Calculated properties

Calculations on CuVO3 (Cmcm) with LDA yield a cell volume of 266.1 Å³ and a number of formula units Z of 4. Calculations on HfZrTiS3Se3 (No. 8) with r2SCAN+D3(BJ) yield a unit cell volume (18 atoms) of 409.4 Å³. Calculations on ScMg5Pd4 (No. 123) with r2SCAN yield a unit-cell volume (Z = 1) of 172.1 Å³. With HSE06, we obtain for Ag2Cu5 (No. 139) a cell volume of 191.6 Å³ and a number of atoms in the cell of 14. Calculations on BSb (No. 216) with r2SCAN+rVV10 yield a conventional cell volume (Z = 4) of 143.4 Å³. With PET-OMat-S (machine-learned potential), we obtain for Pb3SSe2 (I4/mmm) a cell volume V of 348.9 Å³ and a number of atoms in the cell of 12. Calculations on cubic BaSnO3 with MACE-MPA-0 (machine-learned potential) yield a unit cell volume (Z = 1) of 73.25 Å³ and a volume per atom of 14.65 Å³. With PBE, we obtain for Rb2AgInBr6 (No. 225) a conventional cell volume of 1385 Å³ and a number of atoms in the cell of 40. With GFN1-xTB (tight binding), we obtain for Al3GaAs4 (No. 8) a unit-cell volume of 355.8 Å³ and a number of formula units Z of 2. With PBEsol, we obtain for ZnTiN2 (No. 122) a volume of the conventional unit cell (Z = 4) of 188.7 Å³. Calculations on BaAlBSnO6 (No. 146) with PBEsol yield a cell volume (hexagonal axes) of 414.3 Å³, a number of formula units Z of 3 and a volume per atom of 13.81 Å³. Calculations on Sr2TiSnO6 (Fm-3m) with r2SCANh yield a volume of the unit cell (Z = 4) of 501.2 Å³.